First-principles data

TaGaBa2O6 (Fm-3m, cubic), p-type transport by HSE06 + SOC -> Seebeck coefficient at 300 K (doping 1e+18 per cm³) 740 μV/K, Seebeck coefficient at 300 K (doping 1e+19 per cm³) 542 μV/K, Seebeck coefficient at 300 K (doping 1e+20 per cm³) 345 μV/K, Seebeck coefficient at 300 K (doping 1e+21 per cm³) 160 μV/K
SbAsS3 (Pnma, orthorhombic), p-type transport by r2SCAN + SOC -> Seebeck coefficient at 300 K (doping 1e+18 per cm³) 610 μV/K, Seebeck coefficient at 300 K (doping 1e+19 per cm³) 413 μV/K, Seebeck coefficient at 300 K (doping 1e+20 per cm³) 226 μV/K, Seebeck coefficient at 300 K (doping 1e+21 per cm³) 76 μV/K
MgSnTe2 (R-3m), electrons by HSE06 + SOC -> Seebeck coefficient at 300 K (doping 1e+18 per cm³) -80 μV/K, Seebeck coefficient at 300 K (doping 1e+19 per cm³) -122 μV/K, Seebeck coefficient at 300 K (doping 1e+20 per cm³) -102 μV/K, Seebeck coefficient at 300 K (doping 1e+21 per cm³) -32 μV/K
Mg3Yb4H14 (P-62m, hexagonal), n-type conduction by r2SCAN + SOC (remark: The undoped crystal's own electrons and holes change the coefficient by 10 μV/K or more up to 10¹⁸ per cm³ at 300 K, up to 10²⁰ at 600 K and up to 10²⁰ at 900 K, and the second set's often at heavier doping and lower temperature too. Those values hang on the gap, and on giving electrons and holes the same relaxation time. r2SCAN usually makes a gap too narrow. HSE06 gives these bands a gap of 1.83 eV) -> Seebeck coefficient at 300 K (doping 1e+18 per cm³) -605 μV/K, Seebeck coefficient at 300 K (doping 1e+19 per cm³) -428 μV/K, Seebeck coefficient at 300 K (doping 1e+20 per cm³) -233 μV/K, Seebeck coefficient at 300 K (doping 1e+21 per cm³) -71 μV/K
BaGa4O7 (Pmn21), electrons by HSE06 + SOC -> Seebeck coefficient at 300 K (doping 1e+18 per cm³) -362 μV/K, Seebeck coefficient at 300 K (doping 1e+19 per cm³) -176 μV/K, Seebeck coefficient at 300 K (doping 1e+20 per cm³) -51 μV/K
Lu2CaO4 (Fd-3m, cubic), p-type transport by HSE06 + SOC -> Seebeck coefficient at 300 K (doping 1e+18 per cm³) 760 μV/K, Seebeck coefficient at 300 K (doping 1e+19 per cm³) 562 μV/K, Seebeck coefficient at 300 K (doping 1e+20 per cm³) 365 μV/K
wurtzite ZnSe (P63mc), holes by r2SCAN + SOC -> Seebeck coefficient at 300 K (doping 1e+18 per cm³) 475 μV/K, Seebeck coefficient at 300 K (doping 1e+19 per cm³) 287 μV/K, Seebeck coefficient at 300 K (doping 1e+20 per cm³) 135 μV/K, Seebeck coefficient at 300 K (doping 1e+21 per cm³) 40 μV/K
AuSr2Sb (Fm-3m, cubic), p-type transport by HSE06 + SOC -> Seebeck coefficient at 300 K (doping 1e+18 per cm³) 452 μV/K, Seebeck coefficient at 300 K (doping 1e+19 per cm³) 258 μV/K, Seebeck coefficient at 300 K (doping 1e+20 per cm³) 99 μV/K, Seebeck coefficient at 300 K (doping 1e+21 per cm³) 45 μV/K
low-temperature argyrodite Li6AsS5I, n-type conduction by r2SCAN + SOC -> Seebeck coefficient at 300 K (doping 1e+18 per cm³) -356 μV/K, Seebeck coefficient at 300 K (doping 1e+19 per cm³) -171 μV/K
Bi2ZnBa2 (Ibam, orthorhombic), n-type conduction by HSE06 + SOC -> Seebeck coefficient at 300 K (doping 1e+18 per cm³) 21 μV/K, Seebeck coefficient at 300 K (doping 1e+19 per cm³) 14 μV/K, Seebeck coefficient at 300 K (doping 1e+20 per cm³) -52 μV/K, Seebeck coefficient at 300 K (doping 1e+21 per cm³) -33 μV/K
Ir2CaP2 (P3221, trigonal), n-type conduction by HSE06 + SOC -> Seebeck coefficient at 300 K (doping 1e+18 per cm³) -587 μV/K, Seebeck coefficient at 300 K (doping 1e+19 per cm³) -390 μV/K, Seebeck coefficient at 300 K (doping 1e+20 per cm³) -206 μV/K, Seebeck coefficient at 300 K (doping 1e+21 per cm³) -76 μV/K
sulvanite-type copper tantalum telluride, n-type conduction by r2SCAN + SOC (remark: The undoped crystal's own electrons and holes change the coefficient by 10 μV/K or more up to 10¹⁸ per cm³ at 900 K, and the second set's often at heavier doping and lower temperature too. Those values hang on the gap, and on giving electrons and holes the same relaxation time. r2SCAN usually makes a gap too narrow. HSE06 gives these bands a gap of 1.58 eV) -> Seebeck coefficient at 300 K (doping 1e+18 per cm³) -618 μV/K, Seebeck coefficient at 300 K (doping 1e+19 per cm³) -420 μV/K, Seebeck coefficient at 300 K (doping 1e+20 per cm³) -225 μV/K, Seebeck coefficient at 300 K (doping 1e+21 per cm³) -66 μV/K
ScPSe2S2 (P-1, triclinic), p-type transport by HSE06 + SOC -> Seebeck coefficient at 300 K (doping 1e+18 per cm³) 623 μV/K, Seebeck coefficient at 300 K (doping 1e+19 per cm³) 426 μV/K, Seebeck coefficient at 300 K (doping 1e+20 per cm³) 234 μV/K, Seebeck coefficient at 300 K (doping 1e+21 per cm³) 83 μV/K
BaHI (P4/nmm), electrons by r2SCAN + SOC -> Seebeck coefficient at 300 K (doping 1e+18 per cm³) -406 μV/K, Seebeck coefficient at 300 K (doping 1e+19 per cm³) -215 μV/K, Seebeck coefficient at 300 K (doping 1e+20 per cm³) -69 μV/K
cubic BaTiO3 (Pm-3m), holes by HSE06 + SOC -> Seebeck coefficient at 300 K (doping 1e+18 per cm³) 741 μV/K, Seebeck coefficient at 300 K (doping 1e+19 per cm³) 543 μV/K, Seebeck coefficient at 300 K (doping 1e+20 per cm³) 347 μV/K, Seebeck coefficient at 300 K (doping 1e+21 per cm³) 163 μV/K
FeSi-type ruthenium monosilicide, p-type transport by HSE06 + SOC -> Seebeck coefficient at 300 K (doping 1e+18 per cm³) 620 μV/K, Seebeck coefficient at 300 K (doping 1e+19 per cm³) 422 μV/K, Seebeck coefficient at 300 K (doping 1e+20 per cm³) 232 μV/K, Seebeck coefficient at 300 K (doping 1e+21 per cm³) 91 μV/K
Cu2MoSe4 (I-42m), electrons by HSE06 + SOC -> Seebeck coefficient at 300 K (doping 1e+18 per cm³) -616 μV/K, Seebeck coefficient at 300 K (doping 1e+19 per cm³) -419 μV/K, Seebeck coefficient at 300 K (doping 1e+20 per cm³) -234 μV/K, Seebeck coefficient at 300 K (doping 1e+21 per cm³) -89 μV/K
lutetium titanate (C2/m, monoclinic), n-type conduction by HSE06 + SOC (remark: The electrons are so heavy that they may hop rather than move in bands, which the calculation assumes) -> Seebeck coefficient at 300 K (doping 1e+18 per cm³) -784 μV/K, Seebeck coefficient at 300 K (doping 1e+19 per cm³) -586 μV/K, Seebeck coefficient at 300 K (doping 1e+20 per cm³) -388 μV/K, Seebeck coefficient at 300 K (doping 1e+21 per cm³) -195 μV/K
LiInO2 (I41/amd), electrons by HSE06 + SOC -> Seebeck coefficient at 300 K (doping 1e+18 per cm³) -341 μV/K, Seebeck coefficient at 300 K (doping 1e+19 per cm³) -158 μV/K, Seebeck coefficient at 300 K (doping 1e+20 per cm³) -44 μV/K
InKP2S7 (C2, monoclinic), p-type transport by HSE06 + SOC -> Seebeck coefficient at 300 K (doping 1e+18 per cm³) 640 μV/K, Seebeck coefficient at 300 K (doping 1e+19 per cm³) 441 μV/K, Seebeck coefficient at 300 K (doping 1e+20 per cm³) 245 μV/K, Seebeck coefficient at 300 K (doping 1e+21 per cm³) 67 μV/K
Ca3IrC3N3 (P63/m, hexagonal), p-type transport by HSE06 + SOC -> Seebeck coefficient at 300 K (doping 1e+18 per cm³) 761 μV/K, Seebeck coefficient at 300 K (doping 1e+19 per cm³) 562 μV/K, Seebeck coefficient at 300 K (doping 1e+20 per cm³) 364 μV/K, Seebeck coefficient at 300 K (doping 1e+21 per cm³) 164 μV/K
NaCuTe (P4/nmm), electrons by r2SCAN + SOC -> Seebeck coefficient at 300 K (doping 1e+18 per cm³) -245 μV/K, Seebeck coefficient at 300 K (doping 1e+19 per cm³) -89 μV/K, Seebeck coefficient at 300 K (doping 1e+20 per cm³) -57 μV/K
wolframite-type magnesium tungsten oxide, p-type transport by r2SCAN + SOC -> Seebeck coefficient at 300 K (doping 1e+18 per cm³) 754 μV/K, Seebeck coefficient at 300 K (doping 1e+19 per cm³) 556 μV/K, Seebeck coefficient at 300 K (doping 1e+20 per cm³) 359 μV/K, Seebeck coefficient at 300 K (doping 1e+21 per cm³) 178 μV/K
Ge3SeS2 (P21/m), electrons by HSE06 + SOC -> Seebeck coefficient at 300 K (doping 1e+18 per cm³) -381 μV/K, Seebeck coefficient at 300 K (doping 1e+19 per cm³) -198 μV/K, Seebeck coefficient at 300 K (doping 1e+20 per cm³) -75 μV/K, Seebeck coefficient at 300 K (doping 1e+21 per cm³) -54 μV/K
O-form phosphorus(V) oxide, n-type conduction by r2SCAN + SOC -> Seebeck coefficient at 300 K (doping 1e+18 per cm³) -416 μV/K, Seebeck coefficient at 300 K (doping 1e+19 per cm³) -224 μV/K, Seebeck coefficient at 300 K (doping 1e+20 per cm³) -75 μV/K
hafnium triselenide (P21/m, monoclinic), p-type transport by HSE06 + SOC -> Seebeck coefficient at 300 K (doping 1e+18 per cm³) 480 μV/K, Seebeck coefficient at 300 K (doping 1e+19 per cm³) 287 μV/K, Seebeck coefficient at 300 K (doping 1e+20 per cm³) 121 μV/K, Seebeck coefficient at 300 K (doping 1e+21 per cm³) 37 μV/K
CaAlH5 (P21/c), holes by r2SCAN + SOC -> Seebeck coefficient at 300 K (doping 1e+18 per cm³) 480 μV/K, Seebeck coefficient at 300 K (doping 1e+19 per cm³) 285 μV/K, Seebeck coefficient at 300 K (doping 1e+20 per cm³) 114 μV/K, Seebeck coefficient at 300 K (doping 1e+21 per cm³) 54 μV/K
ordered CdSnAs0.5P1.5 (C2, monoclinic), n-type conduction by HSE06 + SOC -> Seebeck coefficient at 300 K (doping 1e+18 per cm³) -175 μV/K, Seebeck coefficient at 300 K (doping 1e+19 per cm³) -55 μV/K
Au5Cs7O2 (Immm, orthorhombic), p-type transport by HSE06 + SOC -> Seebeck coefficient at 300 K (doping 1e+18 per cm³) 628 μV/K, Seebeck coefficient at 300 K (doping 1e+19 per cm³) 430 μV/K, Seebeck coefficient at 300 K (doping 1e+20 per cm³) 232 μV/K, Seebeck coefficient at 300 K (doping 1e+21 per cm³) 35 μV/K
YInP2O8 (I-4m2, tetragonal), n-type conduction by r2SCAN + SOC -> Seebeck coefficient at 300 K (doping 1e+18 per cm³) -414 μV/K, Seebeck coefficient at 300 K (doping 1e+19 per cm³) -222 μV/K, Seebeck coefficient at 300 K (doping 1e+20 per cm³) -75 μV/K
ordered Hg0.5Zn0.5O (R-3m, rhombohedral), n-type conduction by HSE06 + SOC -> Seebeck coefficient at 300 K (doping 1e+18 per cm³) -386 μV/K, Seebeck coefficient at 300 K (doping 1e+19 per cm³) -201 μV/K, Seebeck coefficient at 300 K (doping 1e+20 per cm³) -114 μV/K, Seebeck coefficient at 300 K (doping 1e+21 per cm³) -46 μV/K
V2Ca4O9 (P-3c1, trigonal), p-type transport by r2SCAN + SOC (remark: The holes are so heavy that they may hop rather than move in bands, which the calculation assumes) -> Seebeck coefficient at 300 K (doping 1e+18 per cm³) 821 μV/K, Seebeck coefficient at 300 K (doping 1e+19 per cm³) 623 μV/K, Seebeck coefficient at 300 K (doping 1e+20 per cm³) 424 μV/K, Seebeck coefficient at 300 K (doping 1e+21 per cm³) 225 μV/K